Computed values

Calculations on Ru3Al5 in P-6m2 with PBEsol yield a volume of the conventional unit cell (Z = 1) of 115.3 Å³ and a volume per atom of 14.41 Å³.

Calculations on Ba8Cu3Au in C2/m with PBEsol yield a volume of the conventional unit cell (24 atoms) of 903.4 Å³ and a volume per atom of 37.64 Å³.

With PBEsol, we obtain for InB3N2As2 in Amm2 a volume of the conventional unit cell of 237.3 Å³ and a number of formula units Z of 2.

Calculations on WTi4C5 in I4/m with PET-OMAD-S (machine-learned potential) yield a volume of the conventional unit cell (20 atoms) of 198.1 Å³.